Simulation summary

Crystal; Space group; Method; Remark; Result
Pa₂ZnAl₃; No. 194; r2SCAN; -; E_f -0.3 eV atom⁻¹
AlN(112̄0) covered by Ir₂P(110); -; r²SCAN+rVV10 with HSE06 band edges; this method failed a lab check: a barrier's change between two metals on one substrate; "Schottky barrier height for electrons 3.03 eV; Schottky barrier height for holes 2.61 eV"